Zn2NCl (Pna2_1, No. 33) | the Wannier-Mott model (on r²SCAN's masses and permittivity) | a_exc (Wannier-Mott) 11.5 angstrom | Wannier–Mott exciton Rydberg energy Ry* 0.140 eV
cesium silver telluride (CsAg3Te2) (C2/m, No. 12) | the Wannier-Mott model (on r²SCAN's masses and permittivity) | a_exc (Wannier-Mott) 31.9 angstrom | Wannier–Mott exciton Rydberg energy Ry* 0.031 eV